Calculated properties

Crystal & Space group & Functional & Bulk modulus B [GPa] & lab value \\
\hline
Pt$_3$Tb$_2$Ge$_5$ & Cmc2$_1$ & r²SCAN+rVV10 & 130 & - \\
Si$_{10}$GeC & Cm & PBEsol & 97 & - \\
Pt$_3$La$_2$P & R$\bar{3}$m & r²SCAN & 137 & - \\
BaNdCuO$_5$B & P4bm & r²SCAN & 119 & - \\
ZrBaTe$_3$ & Pnma & r²SCAN & 35 & - \\
Sn$_4$Ca$_3$SrO$_{12}$ & Pm & r²SCAN+rVV10 & 169 & - \\
yttrium barium copper oxide & Pmmm & vdW-DF2 & 96 & bulk modulus = 125 GPa (adiabatic; optimal oxygen content, O7-δ) \\
Cd6Te5Se & P31m & SevenNet-0 (machine-learned potential) & 36 & - \\